Formula & Symmetry & Theory & Remark & Result \\
\hline
La$_4$AsPTe$_2$ & P2/m, no. 10 & r2SCAN+rVV10 & - & unit cell volume 248.0 Å³; number of atoms in the cell 8 \\
MnAuF$_6$ & P-1, no. 2 & r2SCAN+U & - & unit cell volume 109.9 Å³; number of formula units Z 1 \\
Mg$_3$ZrN$_3$F & Pm-3m, no. 221 & DFT-r2SCAN & - & unit cell volume 86.96 Å³; number of formula units Z 1 \\
AuScSnS$_3$ & Pnma, no. 62 & DFT-r2SCAN & - & unit cell volume (Z = 4) 535.7 Å³ \\
TaMoC2 & R-3m & DFT-PBEsol & - & unit cell volume (hexagonal axes) 126.9 Å³; number of atoms in the cell 12 \\
Th$_4$Ge$_3$ & Pm-3m, no. 221 & DFT-r2SCAN & - & unit cell volume 215.8 Å³; number of atoms in the cell 7; volume per atom 30.83 Å³ \\
GaMgInO$_4$ & R3m, no. 160 & DFT-r2SCAN & - & unit cell volume (hexagonal axes, Z = 3) 243.7 Å³ \\
AuCuSn$_2$ & Pmma, no. 51 & SevenNet-0 (machine-learned potential) & - & unit cell volume 172.8 Å³; number of atoms in the cell 8 \\
GeSi2O6 & C2 & DFT-r2SCAN & - & unit cell volume (Z = 2) 232.4 Å³; volume per atom 12.91 Å³ \\
Sb(NH3)Cl5 & Cm & r2SCAN+D4 & - & unit cell volume 904.8 Å³; number of formula units Z 4 \\
Ge$_3$Sn$_3$N$_8$ & Pm, no. 6 & MACE-MPA-0 (machine-learned potential) & - & unit cell volume 208.3 Å³; number of formula units Z 1 \\
Nb3Mo13 & Amm2 & DFT-HSE06 & - & unit cell volume (32 atoms) 504.8 Å³ \\
NaCl-type CrTe & - & DFT-r2SCAN & - & unit cell volume 188.4 Å³; number of formula units Z 4 \\
In15ReSe16S8 & P1 & r2SCAN+rVV10 & - & unit cell volume 1308 Å³; number of atoms in the cell 40 \\
Pd$_4$AuZn$_5$ & P4/mmm, no. 123 & DFT-r2SCAN & - & unit cell volume (10 atoms) 142.9 Å³ \\
WC-type NbN & - & SevenNet-0 (machine-learned potential) & - & unit cell volume (Z = 1) 22.18 Å³; volume per atom 11.09 Å³ \\
Na2ScH5 & P4/mmm & DFT (LDA) & - & unit cell volume 119.3 Å³; number of atoms in the cell 8 \\
Pd$_2$AgSb & P4/mmm, no. 123 & BLYP & - & unit cell volume (4 atoms) 76.52 Å³; volume per atom 19.13 Å³ \\
B1 KI & - & LAK & - & unit cell volume 350.2 Å³; number of atoms in the cell 8; volume per atom 43.77 Å³ \\
TlSiS$_3$ & P-31m, no. 162 & HSE06+D3(BJ) & - & unit cell volume 214.2 Å³; number of atoms in the cell 10 \\
ScTi2Mo & P4/mmm & DFT-r2SCAN & - & unit cell volume 74.04 Å³; number of atoms in the cell 4 \\
Ag2InAlO4 & P-3m1 & DFT-PBEsol & - & unit cell volume 101.7 Å³; number of formula units Z 1; volume per atom 12.72 Å³ \\
Gd$_2$IrTl$_2$ & Pn-3m, no. 224 & DFT-r2SCAN & - & unit cell volume 282.5 Å³; number of atoms in the cell 10 \\
B2 PdMn & Pm-3m & DFT-PBEsol & not the ground state & unit cell volume (2 atoms) 28.96 Å³; volume per atom 14.48 Å³ \\
Cd2ZnS3 & I-4m2 & DFT (LDA) & - & unit cell volume 262.3 Å³; number of formula units Z 2; volume per atom 21.86 Å³ \\
Ca$_2$CdBr$_6$ & C2/m, no. 12 & HSE06+D3(BJ) & - & unit cell volume (Z = 2) 540.2 Å³ \\
ScAuO$_2$ & P6$_3$/mmc, no. 194 & DFT (LDA) & - & unit cell volume (Z = 2) 105.6 Å³ \\
Sc4MgZn3 & R-3m & DFT-r2SCAN & - & unit cell volume (hexagonal axes) 467.3 Å³; number of formula units Z 3 \\
cubic ZrO$_2$ & - & DFT (LDA) & - & unit cell volume (Z = 4) 128.4 Å³ \\
K$_2$NiC$_{25}$N(PF$_6$)F$_4$ & P1, no. 1 & r2SCAN+rVV10 & - & unit cell volume 510.8 Å³; number of formula units Z 1 \\
RaNiSi & C2/m, no. 12 & DFT-r2SCAN & - & unit cell volume (Z = 4) 320.6 Å³ \\
Ti6PdSn2 & P-62m & DFT-r2SCAN & - & unit cell volume 162.3 Å³; number of formula units Z 1; volume per atom 18.03 Å³ \\